With r2SCAN, we obtain for CuScSnS3 [Cmcm] a size of the Sc NMR quadrupolar coupling C$_Q$ of 4.86 MHz, a highest NQR transition frequency for Sc of 1.04 MHz, an EFG V$_{zz}$ (Sn) of 4.08 ×10²¹ V/m² and a η$_Q$(Sn) of 0.84.
Calculations on MoCrPt$_6$ [P4/mmm, no. 123] with r2SCAN yield a Mo 4d PDOS per atom integrated over occupied states of 5.1, a barycentre of the filled part of the Mo 4d band referenced to the Fermi energy of -3.55 eV, a Cr 3d PDOS per atom integrated over occupied states of 4.9, a barycentre of the filled part of the Cr 3d band referenced to the Fermi energy of -1.85 eV, a Pt 5d PDOS per atom integrated over occupied states of 8.9 and a barycentre of the filled part of the Pt 5d band referenced to the Fermi energy of -3.85 eV.
With r2SCAN+rVV10, we obtain for La$_3$Te$_4$Br [Pnma, no. 62] an EFG V$_{zz}$ (Br) of 8.04 ×10²¹ V/m², a η$_Q$(Br) of 0.18, a size of the Br NMR quadrupolar coupling C$_Q$ of 60.0 MHz and a highest NQR transition frequency for Br of 30.2 MHz.
Calculations on WVSSe$_3$ [P3m1, no. 156] with SevenNet-l3i5 (machine-learned potential) (remark: doubtful: it includes the strain energy of another functional's geometry) yield a formation energy per atom of -0.6 eV/atom.
With r2SCAN, we obtain for eta6-Cu5Sn4 [C2] a plasma frequency of 5.41 eV, a √⟨v_F²⟩ of 7.88 ×10⁵ m/s, a ρλ of 14.2 ×10⁻¹⁶ Ω m², a smallest principal plasma frequency of 5.09 eV, a maximum plasma frequency of 5.70 eV and a ρλ product along the best axis of 13.2 ×10⁻¹⁶ Ω m².
With r2SCAN+rVV10, we obtain for Th$_3$PaSe$_4$ [I4/mmm, no. 139] a reflectance dip wavelength of 450 nm and a reflectance at the local minimum of the reflection spectrum of 25 %.
With r2SCAN, we obtain for Mg$_2$Ag$_2$Zn$_3$ [C2/m, no. 12] an interband ε$_2$ at 3 eV of 11 and an interband ε$_2$ at 5 eV of 1.9.
Calculations on AgAu10Ga2 [Fmmm] with r2SCAN yield a volume per atom of 19 Å3/atom.
With HSE06, we obtain for Sc$_4$ZrCu [P4/mmm, no. 123] (remark: doubtful: it includes the strain energy of another functional's geometry) a formation energy per atom of -0.1 eV/atom.
With r2SCAN+rVV10 with HSE06 band edges, we obtain for Cd(0001) on PbWO4(001) (scheelite structure) an n-type SBH of 0.786 eV.
With r2SCAN+rVV10, we obtain for Cmcm ScGe2(021) on P-3m1 MgI2(01-11) (remark: this method failed a lab check: work of separation) a work of separation W$_{sep}$ of 0.44 J/m^2.
Calculations on a $\mathrm{V_{Pt}}^{0}$ center (site 3 of 4) in Ti$_2$Pt$_9$Ge [P4/mmm, no. 123] (24-atom cell, from the pure elements) with LDA (remark: doubtful: it includes the strain energy of another functional's geometry) yield a defect formation energy of 2.3 eV.
Calculations on La$_{15}$YIn$_4$ [P4/mmm, no. 123] with r2SCAN yield a volume per atom of 34 Å3/atom.
Calculations on Y$_2$Pt$_4$InSi$_3$ [P-4m2, no. 115] with r2SCAN yield an In 5p PDOS per atom integrated over occupied states of 2.2, a barycentre of the filled part of the In 5p band referenced to the Fermi energy of -4.11 eV, a Si 3p PDOS per atom integrated over occupied states of 2.9 and a barycentre of the filled part of the Si 3p band referenced to the Fermi energy of -4.22 eV.
With r2SCAN, we obtain for ScZrIn$_2$ [Cmmm, no. 65] a ρλ along the worst axis of 44.6 ×10⁻¹⁶ Ω m².
Calculations on monoclinic Ba$_2$BiTaO$_6$ (+2% uniaxial strain along [100]) with PBEsol yield a volume per atom of 16 Å3/atom.
With r2SCAN with HSE06 band edges, we obtain for O vacancy in Mg2Mo3O8 [P63mc] (site 6c at 0.49 0.51 0.58, in the growth that favours it most) a defect formation energy at the valence band maximum (q = +2) of -0.30 eV, a defect formation energy at the valence band maximum (q = +1) of 1.09 eV, a defect formation energy at the valence band maximum (q = 0) of 2.76 eV, a defect formation energy at the valence band maximum (q = -1) of 5.37 eV and a defect formation energy at the valence band maximum (q = -2) of 9.12 eV.
Calculations on ScTiRh [P4/nmm, no. 129] with r2SCAN (remark: metallic, and in good metals electrons carry most of the heat) yield a B/G of 2.03, a compressional wave velocity of 5.67 km s⁻¹, a sound velocity v$_T$ (shear mode) of 3.09 km s⁻¹, a Debye-averaged speed of sound of 3.45 km s⁻¹, a Debye temp. of 398 K and a minimum phonon thermal conductivity of 0.99 W/m·K.
With r2SCAN, we obtain for Pm$_3$Pd$_{20}$P$_6$ [Fm-3m, no. 225] a volume per atom of 16 Å3/atom.
Calculations on LaCuIn [P-62m, no. 189] with r2SCAN yield a lightness (L*) of 81, an a* of -2, a CIELAB b* of 5 and a CIELAB chroma of 5.
Calculations on LaScSi$_3$ [Cmcm, no. 63] with r2SCAN (remark: metallic, and in good metals electrons carry most of the heat) yield a carrier thermal conductivity at 300 K according to the Wiedemann–Franz law of 19 W/m·K, a B/G of 1.71, a compressional wave velocity of 6.17 km s⁻¹, a sound velocity v$_T$ (shear mode) of 3.54 km s⁻¹, a Debye-averaged speed of sound of 3.93 km s⁻¹, a Debye temp. of 429 K and a minimum phonon thermal conductivity of 0.99 W/m·K.
Calculations on SrIr$_2$Zn$_3$ [Cmcm, no. 63] with r2SCAN yield an EFG V$_{zz}$ (Sr) of -8.40 ×10²¹ V/m², a η$_Q$(Sr) of 0.53, a size of the Sr NMR quadrupolar coupling C$_Q$ of 62.0 MHz and a highest NQR transition frequency for Sr of 10.1 MHz.
Calculations on Hf$_3$SiC [Cmcm, no. 63] with r2SCAN yield an unscreened Drude ħω_p of 4.08 eV, a lowest unscreened intraband plasma energy over electric-field directions of 3.25 eV, a lowest plasmon energy ħω_pl of 19.19 eV, a solar absorptance of an opaque sample of 50 %, a fraction of daylight transmitted by a 10-nm-thick film of 31 % and a width of the hyperbolic region of 0.00 eV.
Calculations on ordered BaSi$_{0.5}$Ge$_{0.5}$O$_3$ [P2$_1$, no. 4] with WC yield an electron effective mass of 0.43 m₀.